Calculated properties

Q: What does GGA-PBEsol give for ordered Mg0.25Cd0.75Se0.25Te0.25S0.5 (space group Amm2)?
A: The unit cell volume (16 atoms) is 437.8 Å³.

Q: What does PET-OMat-S (machine-learned potential) give for P2-type CoNaO2?
A: The cell volume is 77.20 Å³ and the number of atoms in the cell is 8.

Q: What does PET-OMAD-S+D3(BJ) (machine-learned potential) give for AgP2S6Sc (space group P-31c)?
A: The unit-cell volume (Z = 2) is 383.0 Å³ and the volume per atom is 19.15 Å³.

Task: estimate the revTPSS result for Ga41Mo8 (space group R-3).
Answer: unit-cell volume (hexagonal axes, 147 atoms) 2500 Å³

Q: What does r²SCAN+D3(BJ) give for BiScSe3 (space group Cm)?
A: The unit cell volume is 263.3 Å³ and the number of atoms in the cell is 10.

Task: estimate the HSE06 result for CuLiSe3Th (space group Cmcm).
Answer: volume of the conventional unit cell (Z = 4) 646.1 Å³

Q: What does GGA-PBEsol give for Ti3Rh3Pt3Cu2Pd (space group P-1)?
A: The unit cell volume (Z = 1) is 166.0 Å³.

Q: What does r²SCANh give for β-K2SO4-type O4SeTl2?
A: The unit cell volume is 531.7 Å³ and the number of formula units Z is 4.

Q: What does GGA-PBEsol give for luzonite AlGa3As4 (space group P-43m)?
A: The conventional cell volume is 184.1 Å³, the number of formula units Z is 1 and the volume per atom is 23.01 Å³.

Task: estimate the MACE-MPA-0 (machine-learned potential) result for FeSn2 (space group Fmmm).
Answer: volume of the conventional unit cell 456.7 Å³ and number of formula units Z 8

Task: estimate the PET-OMAD-S (machine-learned potential) result for LaCuSn (space group F-43m).
Answer: cell volume (Z = 4) 294.4 Å³ and volume per atom 24.54 Å³

Q: What does optB88-vdW give for CaS6Sr (space group P-4)?
A: The volume of the conventional unit cell is 171.3 Å³ and the number of formula units Z is 1.

Task: estimate the r²SCAN+rVV10 result for Cr2Ga2Se5 (space group P-3m1).
Answer: unit cell volume (Z = 1) 201.4 Å³ and volume per atom 22.38 Å³

Q: What does MACE-MPA-0 (machine-learned potential) give for CrMo2N4Nb (space group P-3m1)?
A: The unit cell volume is 79.06 Å³ and the number of atoms in the cell is 8.

Q: What does r²SCAN give for CuLaSb2 (space group P4/nmm)?
A: The conventional cell volume is 201.2 Å³, the number of atoms in the cell is 8 and the volume per atom is 25.15 Å³.

Task: estimate the GGA-PBEsol result for GaS (space group Pnnm).
Answer: unit cell volume (Z = 4) 175.9 Å³

Q: What does r²SCAN give for AuCu12Pd3 (space group P4/mmm)?
A: The cell volume (16 atoms) is 200.6 Å³ and the volume per atom is 12.54 Å³.

Task: estimate the r²SCAN+rVV10 result for AcLuS3 (space group Pnma).
Answer: volume of the conventional unit cell (Z = 4) 503.0 Å³

Task: estimate the r²SCAN+rVV10 result for LiHC2O2 (space group P-1).
Answer: unit cell volume (Z = 2) 113.8 Å³

Q: What does r²SCAN give for Pt5GaP (space group P4/mmm)?
A: The cell volume V is 105.5 Å³, the number of formula units Z is 1 and the volume per atom is 15.07 Å³.

Q: What does r²SCAN+U+rVV10 give for CsMoCl4 (space group P4/mmm)?
A: The unit-cell volume (Z = 1) is 192.3 Å³.

Task: estimate the PBE0 result for andradite garnet Ca3Fe2O12Si3.
Answer: unit cell volume 1755 Å³ and number of formula units Z 8

Q: What does r²SCAN give for NaCl-type TbTe?
A: The cell volume is 234.5 Å³ and the number of atoms in the cell is 8.

Task: estimate the GGA-PBE result for ordered PdGe0.5Si0.5 (space group Pmn21).
Answer: cell volume 126.5 Å³, number of atoms in the cell 8 and volume per atom 15.81 Å³

Q: What does r²SCAN give for MnGaAl2 (space group I4/mmm)?
A: The unit cell volume is 117.1 Å³ and the number of formula units Z is 2.

Task: estimate the PET-OMat-S (machine-learned potential) result for Ba2F6Ni (space group P-3m1).
Answer: unit-cell volume 134.8 Å³, number of formula units Z 1 and volume per atom 14.98 Å³

Task: estimate the GGA-PBEsol result for Li4S3Te (space group P1).
Answer: cell volume 155.9 Å³ and number of formula units Z 1

Q: What does r²SCAN+U give for Co6H5O12 (space group P-1)?
A: The unit-cell volume is 183.8 Å³, the number of formula units Z is 1 and the volume per atom is 7.990 Å³.

Q: What does r²SCAN give for Al3GaIn2P4Sb2 (space group Cm)?
A: The cell volume V is 597.7 Å³ and the number of atoms in the cell is 24.

Task: estimate the HSE12s result for C2Zr3 (space group Immm).
Answer: unit cell volume (Z = 2) 155.1 Å³

Q: What does r²SCAN give for Ag2Nb2S5 (space group Pnma)?
A: The unit cell volume (36 atoms) is 684.4 Å³.

Q: What does PET-OMAD-S (machine-learned potential) give for MoSi2-type PdTi2?
A: The unit cell volume (6 atoms) is 93.20 Å³ and the volume per atom is 15.53 Å³.